compound & space group & system & observed & functional & net spin moment [μB per atom] \\
\hline
CaFe2Si2 & I4/mmm & -3% uniaxial strain along [001], other dimensions held & - & PBEsol+SOC & 0.2 \\
ScTiNbB$_{6}$ & R3m & - & - & r2SCAN & 0.0 \\
MgHf$_{3}$N & Cmcm & - & - & r2SCAN & 0.0 \\
KPtUS$_{3}$ & Cmcm & - & - & r2SCAN & 0.0 \\
LiCa$_{2}$Pd$_{6}$ & Fm$\bar{3}$m & - & - & r2SCAN & 0.0 \\
NiPt & P$\bar{6}$m2 & - & NiPt (disordered, Fm-3m): saturation moment per atom = 0.25 μB (disordered, vibrating sample magnetometer) & r2SCAN & 0.6 \\
La$_{13}$P$_{12}$Br$_{3}$ & I4/m & - & - & r²SCAN+rVV10 & 0.0 \\
Ti2AuGa & P4/mmm & - & - & r2SCAN & 0.0 \\
Sc$_{2}$Mn$_{4}$SiGeC$_{2}$ & Amm2 & [100]–[001] shear strain: +2.25% & - & r2SCAN & 0.7 \\
KCo$_{2}$Se$_{2}$ & I4/mmm & - & - & r2SCAN & 0.0 \\
Hf$_{6}$CrSb$_{2}$ & P$\bar{6}$2m & - & - & r2SCAN & 0.3 \\
silicon monotelluride & Cmc2$_{1}$ & - & - & HSE06+D3 & 0.0 \\